PBE predicts that SrRuO₃ (SRO) (space group P4/mmm, #123) has a unit cell volume of 62.47 Å³, a number of formula units Z of 1 and a volume per atom of 12.49 Å³.
r²SCAN gives GaZn₂AuBa (space group I4mm, #107) a unit cell volume of 222.1 Å³ and a number of atoms in the cell of 10.